Simulation summary

lead metatantalate [Pnma] by PBEsol -> volume of the conventional unit cell (36 atoms) 479.6 Å³
Ba-Ca-Au compound BaCa<sub>2</sub>Au<sub>4</sub> [Immm] by r²SCAN+rVV10 -> volume of the conventional unit cell (Z = 2) 364.6 Å³, volume per atom 26.04 Å³
ZrZnAl2 [P4/mmm] by r2SCAN -> volume of the conventional unit cell (4 atoms) 66.84 Å³
Y4Ti3O12 [R-3] by r2SCAN -> volume of the conventional unit cell (hexagonal axes, Z = 3) 644.1 Å³, volume per atom 11.30 Å³
Li-Cu-In compound LiCuIn<sub>2</sub> [F-43m] by PET-MAD-S 1.6 (machine-learned potential) -> volume of the conventional unit cell 293.5 Å³, number of atoms in the cell 16, volume per atom 18.34 Å³
scandium silver telluride (ScAgTe<sub>2</sub>) [P-42<sub>1</sub>m] by PET-OMat-S (machine-learned potential) -> volume of the conventional unit cell (Z = 2) 215.4 Å³
yttrium scandium nitride (YScN<sub>2</sub>) [P-4m2] by MACE-MPA-0+D3(BJ) (machine-learned potential) -> volume of the conventional unit cell 64.47 Å³, number of atoms in the cell 4
yttrium lutetium oxide (YLuO<sub>4</sub>) [C2/m] by r2SCAN -> volume of the conventional unit cell 299.9 Å³, number of atoms in the cell 24